Formula; Space group; Case; measured; Functional; Remark; Result
MoPt2Ag; P4/mmm; -; -; r2SCAN; -; bulk elastic modulus 206 GPa
bixbyite In₂O₃; Ia3̄; Mg on the In site complexed with C on the O site; -; HSE06; "C_O–Mg_In(+5) may not be converged; C_O(+6) may not be converged; the host may rearrange around Mg_In(+1)"; Eb (positive = bound) for Fermi level at the host's own trapped hole's level 2.52 eV
PbSiTeO₆; P312; -; -; PBEsol; -; "mh* (harmonic average over directions) 0.653 m₀; VRH shear modulus G 57.10 GPa; polycrystalline Young's modulus (Hill) 147.9 GPa; elastic tensor component C11 269.5 GPa; elastic tensor component C12 115.6 GPa"
Na₃PuO₄(O₂); P2₁/c; -; -; r2SCAN; -; "ΔE_hull 62 meV per atom; E_coh 4.31 eV per atom; density 5.03 g/cc; formation energy with SOC -2.014 eV per atom"
α-Pr; -; (202̄3) face; Pr (P63/mmc): work function 2.7 eV (value at 0 K); r2SCAN; -; WF 2.93 eV
CoGaWO₆; P4₂nm; -; -; r²SCAN+U; -; "average QTAIM atomic volume of Co 7.2 Å3; average QTAIM atomic volume of Ga 6.8 Å3; average QTAIM atomic volume of W 8.4 Å3; average QTAIM atomic volume of O 11.2 Å3"
Ba₂MnTaS₆; Fm3̄m; -; -; r2SCAN; -; sulfur 3p band centre (filled states only, Fermi level at zero) -2.53 eV
MgPd₈Sn₂; Immm; -; -; r2SCAN; -; "elastic shear modulus 44 GPa; tensile modulus 119 GPa"
Sr₃WO₆; P2₁/c; Ho on the Sr site, 2a position with (x, y, z) = (0, 0, 0); -; r²SCAN with HSE06 band edges; further charges may be stable; "zero-phonon transition energy for hole capture by the q = 0 defect 3.83 eV; dFC (hole capture, initial charge state 0) 0.89 eV; mean energy of the phonons coupled to hole capture by a centre of charge 0 78 meV; lower-bound estimate of the Huang–Rhys parameter S for hole trapping in charge state 0 11.5; crossing-point barrier for nonradiative multiphonon hole capture by the center in charge state 0 2.42 eV; free-to-bound emission peak (radiative hole capture, initial q = 0) 2.94 eV"
Ag₂Li₂TiS₄; C2; -; -; PBEsol; -; relative energy vs. I4̄2m ordering -28.49 meV per atom
Zr2Ni6Cu; C2/m; -; -; r2SCAN; -; "mean atoms-in-molecules (AIM) charge on Zr 1.61 e; mean atoms-in-molecules (AIM) charge on Ni -0.48 e; mean atoms-in-molecules (AIM) charge on Cu -0.33 e"
CuAl(S₁₋ₓSeₓ)₂ (x = 0.107); I4̄2d; randomly mixed alloy; -; r2SCAN; -; mean atomic volume 18.7 Å^3/atom